compound, symmetry, theory, result
Au2In2SnSb, R3m, DFT (PBEsol), electrical resistivity at 300 K 19 micro-ohm cm
Rb2PrCl5, Pnma, r²SCAN+rVV10, "RMS atomic displacement (Cl, a axis, 298 K) 0.156 Å; rms displacement u_rms of Cl along [010] at T = 298 K 0.136 Å; rms thermal displacement of Cl atoms parallel to c at 298 K 0.141 Å"
ZrTi2Ni2Pd2As4, Pm, r2SCAN meta-GGA, stiffness coefficient c11 194 GPa; stiffness coefficient c12 107 GPa; stiffness coefficient c13 94.4 GPa; stiffness coefficient c22 214 GPa; stiffness coefficient c23 111 GPa; stiffness coefficient c33 256 GPa
Nb₅Sn, No. 65, r2SCAN meta-GGA, DOS at E_F with SOC 0.83 per eV per atom